cubic Mg2NiAg [Fm-3m], neutral vacant Ag site (Va_Ag), pure-element reservoirs, 32-atom supercell | GGA-PBEsol | formation energy E_f: 0.70 eV
Ca4Fe3CrO10 [P21/c] | r2SCAN+U | average Bader volume of Ca: 11.6 Å^3 | average Bader volume of Fe: 9.1 Å^3 | average Bader volume of Cr: 7.5 Å^3 | average Bader volume of O: 14.0 Å^3